DFT results

Calculations on interstitial H in YSc2N3 in P-3m1 with DD-RSH-CAM yield a transition level ε(+1/0) measured from the VBM of 0.92 eV and a transition level ε(+1/0) measured down from the CBM of 0.00 eV.

With DFT-r2SCAN, we obtain for Li₂In₂SiS₆ in Cc a m*_DOS (electrons) of 0.43 mₑ, an effective density of states in the conduction band at 300 K of 7.1e+18 cm⁻³, a gap to the next-higher conduction band of 0.43 eV, an effective mass of holes of 1.5 mₑ, a mh* (DOS) of 1.7 mₑ and an effective density of states in the valence band at 300 K of 5.7e+19 cm⁻³.